Computed values

ZnNiPtAg (space group I$\bar{4}$m2, No. 119) by r²SCAN => average volume per atom 14 Å³/atom
CdAg$_{2}$SiSe$_{2}$S$_{2}$ (space group C2, No. 5) by HSE => average volume per atom 24 Å³/atom
BaPb2 (space group P-3m1) by GGA-PBEsol => average volume per atom 36 Å³/atom
Mg2Pd8As (space group Immm) by r²SCAN => average volume per atom 16 Å³/atom
Ir$_{2}$FeTa (space group I$\bar{4}$m2, No. 119) by HSE12s (remark: not the ground state) => average volume per atom 15 Å³/atom
Cu$_{2}$Ni$_{3}$W (space group Pmmn, No. 59) by r²SCAN => average volume per atom 12 Å³/atom
Cs$_{6}$Br$_{2}$Cl$_{3}$F (space group C2/m, No. 12) by r²SCAN+rVV10 => average volume per atom 41 Å³/atom
Pd$_{3}$LaO$_{4}$ (space group Pm$\bar{3}$n, No. 223) by r²SCAN => average volume per atom 13 Å³/atom